Calculated properties

crystal & symmetry & case & functional & remark & H binding energy (one added atom) [eV] & partial atomic volume of a single added H atom [Å³] & total magnetic moment of the cell with one extra H atom relative to the pristine cell [μ_B] \\
\hline
tetragonal NdP₂Ru₂ & No. 139 & interstitial hydrogen atom (Hᵢ) & r2SCAN & 4f moments left out & -0.56 & 7.0 & 0.00 \\
monoclinic B₂Ni₅ & No. 15 & interstitial hydrogen atom (Hᵢ) & r2SCAN & - & -0.03 & 1.8 & 0.00 \\
hexagonal MoN₃TiV & No. 190 & interstitial hydrogen atom (Hᵢ) & r2SCAN & - & -1.05 & 2.4 & 0.00 \\